Compound  Symmetry  Theory  Mean interband ε2 from 800 to 2500 nm
Ag₆Al  C2/m, monoclinic  DFT-r2SCAN  25